* orthorhombic Y2MgS4 (space group No. 62): r2SCAN shifted to the HSE06 gap refractive index at long wavelengths 2.22, electronic permittivity 4.93, refractive index at 589 nm 2.32, birefringence at long wavelengths 0.024, birefringence at 589 nm 0.034, Abbe number 17
* trigonal Cs3AgCo2Cl8 (space group No. 164): r2SCAN+U+rVV10 energy of formation -1.55 eV per atom
* trigonal BaCa2MgSi2O8 (space group No. 147), at 300 K: r²SCAN lattice thermal conductivity 3.4 W/(m K), isotopically pure lattice thermal conductivity 3.4 W/(m K), lattice thermal conductivity in 100 nm grains 2.7 W/(m K), lattice thermal diffusivity 1.4 mm²/s, isochoric heat capacity 2.42 MJ/(m³ K), heat capacity weighted anharmonic linewidth percent of frequency 2.2
* trigonal KNpSnBr6 (space group No. 163): r2SCAN+U energy above hull 29 meV/atom, density 4.13 g/cm³
* 21R-SiC (space group No. 160), P_C, site 3a at 0 0 0.13: r2SCAN with HSE06 band edges transition level above valence band (+1/0) 2.67 eV, transition level below conduction band (+1/0) 0.07 eV [measured: SiC (4H, P63mc): defect level below the conduction band 93 meV (for P, donor, deeper of two levels); SiC (6H, P63mc): defect level below the conduction band 80 meV (for P, donor, shallowest level)]
* gadolinite (Y2Be2FeSi2O10), at 600 K: r2SCAN+U cubic forces at classical thermal displacements percent of harmonic 18, four phonon percent of heat carrying phonons scattering 10, tunnelling percent of conductivity 26
* triclinic Na2H4Te2O7 (space group No. 2): HSE06 calculated least direct gap 5.09 eV, calculated band gap with spin-orbit coupling 4.98 eV, calculated least direct gap with spin-orbit coupling 5.04 eV
* hexagonal La2Ag2GeSi (space group No. 187): r²SCAN colour CIELAB (L*) 72, colour CIELAB (a*) 4, colour CIELAB (b*) 2, colour CIELAB (C*) 4
* ZnSc11N12 (space group Cmmm), (203) surface: GGA-PBEsol work function 4.22 eV
* tetragonal ordered Mg0.25Zn0.75Ag (space group No. 123): r²SCAN colour CIELAB (L*) 82, colour CIELAB (a*) 11, colour CIELAB (b*) 1, colour CIELAB (C*) 11
* hexagonal Y3MnGaS7(10-10) surface (space group No. 173), outermost layer half a layer of Mn, subsurface S, from the bulk band edges: HSE06 surface ionization energy 5.55 eV
* monoclinic Li3Mn2Br8 (space group No. 12): HSE06 calculated band gap 0.00 eV
* hexagonal YMgB4 (space group No. 191), 1 + 1 superlattice: PET-OMAD-S (machine-learned potential) bulk modulus 134 GPa
* NaSrHoBr6 (space group P-31c): r2SCAN+rVV10 (remark: 4f levels left out) energy above hull 23 meV/atom, density 4.20 g/cm³
* trigonal Ca2MgS3(11-20) surface (space group No. 164), 9.7 Å film: r²SCAN surface electron affinity 2.11 eV
* CsGaNpBr6 (space group P312): r2SCAN+U sizes of spin moments (with spin-orbit coupling, Np) 2.86 μB, net spin moment (with spin-orbit coupling) 2.88 μB per formula unit
* hexagonal LuIr3B2 (space group No. 191): r2SCAN + spin-orbit coupling (remark: The undoped crystal's own electrons and holes change the coefficient by 10 μV/K or more up to 10²¹ per cm³ at 300 K, up to 10²¹ at 600 K and up to 10²¹ at 900 K, and the second set's often at heavier doping and lower temperature too. Those values, of which some even have their sign reversed, hang on the overlap, and on giving electrons and holes the same relaxation time. r2SCAN can close a real gap) undoped conductivity over relaxation time (a, 300 K) 190 ×10¹⁸ per Ω m s, undoped conductivity over relaxation time (a, 600 K) 190 ×10¹⁸ per Ω m s, undoped conductivity over relaxation time (a, 900 K) 180 ×10¹⁸ per Ω m s, undoped conductivity over relaxation time (c, 300 K) 620 ×10¹⁸ per Ω m s, undoped conductivity over relaxation time (c, 600 K) 640 ×10¹⁸ per Ω m s, undoped conductivity over relaxation time (c, 900 K) 660 ×10¹⁸ per Ω m s
* monoclinic Cu3F8 (space group No. 14): r2SCAN shifted to the HSE06 gap refractive index at 589 nm (at 30° from c) 2.01, refractive index at 589 nm (along b) 2.49, refractive index at 589 nm (at 56° from a) 2.74
* triclinic C6H9NO7S (space group No. 2): r2SCAN+rVV10 electron density of states mass 11 m_e, effective density of conduction states at 300 K 8.6e+20 per cm³, distance to the next conduction band 0.05 eV, hole mass 11 m_e, hole density of states mass 10 m_e, effective density of valence states at 300 K 7.9e+20 per cm³
* rhombohedral Li4MnPu3Se8 (space group No. 166): r²SCAN band centre from the Fermi level (filled shells, Se 4p) -2.63 eV
* orthorhombic Ge2SiS6 (space group No. 72): r²SCAN volume 24.1 Å³ per atom
* Tl2CoF6 (space group C2/m): r2SCAN+U states at the Fermi level 0.25 per eV per atom
* Cu2NiSiS3Te (space group Cm): r²SCAN lowest optical phonon at the zone centre (negative if imaginary) 78.81 cm⁻¹
* monoclinic C6H13Cl2NO5 (space group No. 4): r2SCAN+rVV10 mean Bader charge (C) 0.65 e, mean Bader charge (H) 0.30 e, mean Bader charge (O) -1.23 e, mean Bader charge (N) -1.17 e, mean Bader charge (Cl) -0.24 e
* monoclinic Ir4Si5 (space group No. 11), electrons in the conduction band: HSE06 + spin-orbit coupling Seebeck coefficient at 600 K (doping 1e+18 per cm³) -3 μV/K, Seebeck coefficient at 600 K (doping 1e+19 per cm³) -3 μV/K, Seebeck coefficient at 600 K (doping 1e+20 per cm³) -2 μV/K, Seebeck coefficient at 600 K (doping 1e+21 per cm³) 0 μV/K
* hexagonal Na3Sb (space group No. 194): GGA-PBE energy of formation -0.44 eV per atom [measured: formation enthalpy -219.5 kJ/mol (298 K)]
* InTaxNb1−xO4 (x = 0.1) (space group No. 13), random solid solution: r²SCAN mean nearest neighbour distances (Ta–O) 2.00 Å, mean nearest neighbour distances (Nb–O) 2.01 Å
* trigonal K2SO3 (space group No. 164): r²SCAN electron density of states mass 3.4 m_e, effective density of conduction states at 300 K 1.6e+20 per cm³, distance to the next conduction band 0.45 eV, hole mass 8.9 m_e, hole density of states mass 9.5 m_e, effective density of valence states at 300 K 7.3e+20 per cm³
* zinc-blende GaBi: r²SCAN volume 32.1 Å³ per atom
* Zr2TaNbGe2 (space group Immm), +3% biaxial strain in the (001) plane: HSE06 lowest optical phonon at the zone centre (negative if imaginary) 111.5 cm⁻¹
* rhombohedral TlFeCl6 (space group No. 148): GGA-PBEsol largest spin moment on one atom 3.747 μB
* orthorhombic Nb5Ru6Sn (space group No. 71), tin-119 Mössbauer spectra: r²SCAN isomer shift against CaSnO3 or SnO2 (Sn) 1.27 mm/s, quadrupole splitting (Sn) 0.39 mm/s, field gradient Vzz (Sn) -4.69 ×10²¹ V/m², field gradient's asymmetry (Sn) 0.25